- La3YO6 (R-3), F atom occupying an O lattice site, frac. coords [0.03, 0.21, 0.41], Wyckoff symbol 18f: r2SCAN with HSE06 band edges charge-state transition level (+/0) referenced to the VBM 4.95 eV, charge-state transition level (+/0) under the CBM 0.44 eV, charge-state transition level (0/-) referenced to the VBM 5.12 eV, charge-state transition level (0/-) under the CBM 0.27 eV
- TaMoFe4 (P-3m1): PBEsol (remark: doubtful) net magnetic moment μ 0.31 Bohr magnetons per atom
- anticotunnite dimagnesium germanide: r2SCAN absorptive part of the interband relative permittivity at 3 eV 31, absorptive part of the interband relative permittivity at 5 eV 5.6
- LiHgIn3Bi4 (P-43m), (210) facet: r2SCAN+rVV10 surface energy 0.47 J/m2
- ordered Hf0.5Zr0.5O2 (Pc), Sr–Mg complex (Sr(Hf)–Mg(Hf)), alloy with ordered site occupancy: HSE06 (remark: the host may rearrange around Mg_Hf–Sr_Hf(+2); shallow levels aren't counted) most positive stable net charge 2 e
- TlCu2ZrCl8 (P-1): r2SCAN+rVV10 average electron effective mass 8.80 mₑ
- KYMgCl6 (P-31c): HSE06 computed bandgap 6.66 eV
- B1 sodium hydride: HSE06 computed bandgap 4.81 eV
- Hg2GeSiP4 (I-4): r2SCANh computed direct gap Eg^dir 1.52 eV, computed band gap in the presence of spin-orbit coupling 1.51 eV, density ρ 6.01 g cm⁻³, energy above the convex hull of competing phases 0 meV/atom
- K2LiBi (Cmcm): optB86b-vdW average volume per atom 36.5 A^3/atom
- BaAuCd3 (I4mm): HSE06 ΔHf -0.40 eV atom⁻¹
- Rb3Ce2AcS6 (C2/m): r2SCAN+rVV10 ΔHf -2.14 eV atom⁻¹
- Ti4MoWAl6 (C2/m), -0.8% [010] uniaxial strain: r2SCAN lowest zone-center optical phonon frequency (negative if imaginary) 117.0 cm-1
- MnPd2Pb (Fm-3m): LDA electronic density of states near the Fermi level (within about 0.2 eV) 0.569 states/eV per atom, avg. Fermi velocity vF 5.448 10⁵ m/s, spin polarization near the Fermi level -6.20 %, maximum local spin moment 3.892 Bohr magnetons
- CaLaMnNbO6 (P2_1): r2SCAN+U net magnetic moment μ 0.00 Bohr magnetons per atom
- Sc4Ni2RhCu (R-3m): r2SCAN absorptive part of the interband relative permittivity at 0.5 eV 80, absorptive part of the interband relative permittivity at 0.75 eV 37, absorptive part of the interband relative permittivity at 1 eV 21, absorptive part of the interband relative permittivity at 1.25 eV 14, absorptive part of the interband relative permittivity at 1.5 eV 11, absorptive part of the interband relative permittivity at 2 eV 7.4
- TaSn3S8 (P-3m1), neutral Sn vacancy (site 2 of 2), vs. pure elements, 36 atoms/cell: rVV10 energy of formation 5.51 eV
- Zn2O(CN2) (P4/nmm): r2SCAN+rVV10 average volume per atom 10.7 A^3/atom
- LiTaO3 (P4mm): r2SCAN (remark: has imaginary modes) maximum imaginary frequency in the phonon spectrum (given as negative) -83 cm-1, phonon cut-off frequency ν_max 986 cm-1, highest zone-centre LO frequency 927 cm-1
- calcium ferrite-type CaAl2O4 (Pnma), free holes: r2SCAN + spin-orbit coupling thermopower at 300 K for a doping level of 1e+18 cm⁻³ 625 μV K⁻¹, thermopower at 300 K for a doping level of 1e+19 cm⁻³ 427 μV K⁻¹, thermopower at 300 K for a doping level of 1e+20 cm⁻³ 236 μV K⁻¹, thermopower at 300 K for a doping level of 1e+21 cm⁻³ 90 μV K⁻¹
- LiLaAmSbO6 (P-1): HSE06 computed direct gap Eg^dir 3.19 eV
- Ag2Cr3TaS8 (P1): r2SCAN NN Ta–S separation 2.33 Å, NN Ag–S separation 2.35 Å, NN Cr–S separation 2.37 Å
- Mg2ZrTiIr2Zn2 (P-4m2): r2SCAN+SOC electronic density of states near the Fermi level (within about 0.2 eV) 0.661 states/eV per atom
- Mn2RuSn (Pmmn): r2SCAN largest atom-resolved magnetic moment 3.75 Bohr magnetons, magnetisation μ0M 0.00 T, absolute DOS spin polarization at EF 0.00 %, ferromagnetic stabilization energy relative to the lowest competing magnetic order -57 meV per magnetic atom